MACE-MPA-0 (machine-learned potential) gives tetragonal LiLaMo2O8 (lithium lanthanum molybdenum oxide) (I-4) a cell volume (24 atoms) of 336.0 Å³.

DFT (PBEsol) gives orthorhombic MgZrN2 (magnesium zirconium nitride) (Ima2) a cell volume of 276.1 Å³ and a number of atoms in the cell of 16.

SCAN predicts that marshite (copper(I) iodide) has a cell volume of 216.1 Å³, a number of formula units Z of 4 and a volume per atom of 27.01 Å³.

DFT (PBE) predicts that C15 HfCo2 (Fd-3m) has a cell volume (Z = 8) of 326.4 Å³.

PET-OMat-S (machine-learned potential) predicts that CrSi2 (Fddd) has a cell volume (Z = 8) of 285.4 Å³.

DFT (LDA) predicts that trigonal Ba2Bi2Te5 (barium bismuth telluride) (P-3m1) has a cell volume (9 atoms) of 327.8 Å³.

PET-OMat-S (machine-learned potential) gives orthorhombic HfPdSi (hafnium palladium silicide) (Pnma) a cell volume (12 atoms) of 195.2 Å³.

MACE-MPA-0+D3(BJ) (machine-learned potential) predicts that monoclinic HfZr3S8 (hafnium zirconium sulfide) (P2/m) has a cell volume of 263.2 Å³ and a number of formula units Z of 1.

DFT (r2SCAN) predicts that ScPt3B (P4mm) has a cell volume of 75.05 Å³ and a number of atoms in the cell of 5.

hybrid DFT (HSE06) gives TlNbF8 (Amm2) a cell volume of 279.3 Å³ and a number of formula units Z of 2.

MACE-MPA-0 (machine-learned potential) gives orthorhombic HfNbO4 (hafnium niobium oxide) (Pmmn) a cell volume (Z = 2) of 133.6 Å³.

DFT (r2SCAN) gives trigonal HgMg2SSe2 (P3m1) a cell volume of 156.7 Å³ and a number of formula units Z of 1.

r2SCAN+rVV10 gives monoclinic Hf2SnSe6 (hafnium tin selenide) (C2/m) a cell volume (18 atoms) of 473.3 Å³.

vdW-DF3-opt1 predicts that orthorhombic Pd5P (palladium phosphide) (Cmme) has a cell volume (24 atoms) of 351.5 Å³.

GFN1-xTB (tight binding) predicts that cubic Co3NiSi8 (cobalt nickel silicide) (Pm-3m) has a cell volume (Z = 1) of 166.7 Å³.

hybrid DFT (HSE06) predicts that trigonal NaHoF4 (sodium holmium fluoride) (P3) has a cell volume (Z = 3) of 216.0 Å³.

DFT (PBE) predicts that orthorhombic NiBe2B (nickel beryllium boride) (Pnma) has a cell volume of 127.2 Å³ and a number of formula units Z of 4.

DFT (r2SCAN) gives CaLaMgSn (F-43m) a cell volume of 472.6 Å³, a number of formula units Z of 4 and a volume per atom of 29.54 Å³.

PET-OMat-S (machine-learned potential) predicts that CeNiO3 (R-3c) (remark: not the ground state) has a cell volume (hexagonal axes, Z = 6) of 356.8 Å³.

DFT (r2SCAN) gives tetragonal ThSiO4 (thorium silicate) (I41/a) a cell volume of 289.2 Å³ and a number of formula units Z of 4.

hybrid DFT (HSE06) gives Rb3SF (Pm-3m) a cell volume of 152.1 Å³, a number of atoms in the cell of 5 and a volume per atom of 30.42 Å³.

vdW-DF3-opt2 gives tetragonal LaCuAuGe2 (lanthanum copper gold germanide) (I-4m2) a cell volume (10 atoms) of 194.0 Å³.

DFT (PBE) gives trigonal AlB5N6 (P31m) a cell volume (Z = 1) of 79.69 Å³ and a volume per atom of 6.641 Å³.

DFT (r2SCAN) gives orthorhombic HfZr4N6 (hafnium zirconium nitride) (Cmcm) a cell volume of 536.8 Å³ and a number of atoms in the cell of 44.

DFT (r2SCAN) predicts that rhombohedral Ba4Cu3ReO12 (barium copper rhenium oxide) (R-3m) has a cell volume (hexagonal axes) of 801.0 Å³, a number of atoms in the cell of 60 and a volume per atom of 13.35 Å³.

r2SCAN+rVV10 gives rhombohedral NaDySe2 (sodium dysprosium selenide) (R-3m) a cell volume (hexagonal axes) of 300.1 Å³ and a number of atoms in the cell of 12.

r2SCAN+D4 gives rhombohedral As2Se2Te (R3m) a cell volume (hexagonal axes) of 373.1 Å³ and a number of atoms in the cell of 15.

DFT (r2SCAN) gives tetragonal O7Si2Sr3 (I4/mmm) a cell volume of 265.7 Å³, a number of atoms in the cell of 24 and a volume per atom of 11.07 Å³.

hybrid DFT (HSE06) predicts that hexagonal CrP (chromium phosphide) (P63/mmc) has a cell volume (4 atoms) of 47.11 Å³.

DFT (PBEsol) gives Ti2MoRh (Fm-3m) a cell volume (Z = 4) of 234.4 Å³.

HSE06+D3 gives orthorhombic WO3 (tungsten trioxide) (Pnma) a cell volume (16 atoms) of 200.2 Å³.

DFT (LDA) predicts that Cd2Hg2S3Te (P3m1) has a cell volume of 210.2 Å³ and a number of atoms in the cell of 8.